crystal  space group  case  functional  remark  result
TlAgCd₂Cl₈  P2/m, #10  -  DFT-HSE06  -  calculated bandgap 1.65 eV
fcc PdH  -  -  BEEF-vdW  -  formation energy from the elements 0.05 eV per atom
Y₄SiPTe₂  P2/m, #10  -  r²SCAN+rVV10  -  density of states at the Fermi level with spin-orbit coupling 0.28 per eV per atom
Y₅GeSe₅  C2/m, #12  -  r²SCAN+rVV10  -  plasma energy 2.85 eV; r.m.s. Fermi speed 6.38 ×10⁵ m/s; ρ·λ 39.2 ×10⁻¹⁶ Ω m²; lowest plasma frequency ωp 2.59 eV; largest principal plasma frequency 3.20 eV; resistivity–mean free path product along the best axis 31.7 ×10⁻¹⁶ Ω m²
Ag₃Sn(100)/AlN(0001)A junction, fit 2  -  -  r²SCAN+rVV10  this method failed a lab check: work of separation  interfacial work of separation 1.59 J/m²
Zr₂Cu₅Zn₁₂  R3̄m, #166  -  DFT-r2SCAN  -  bulk elastic modulus 123 GPa
InAlN₂  Pna2₁, #33  Al-on-In antisite defect, assuming phase equilibrium with the bulk decomposition products  r²SCAN with HSE06 band edges  -  formation energy in the 0 charge state with the Fermi level at the valence band maximum 0.40 eV
La₂Ni₁₅Al₂  R3̄m, #166  -  DFT-r2SCAN  -  spontaneous magnetization 0.26 T; P(EF) -39 %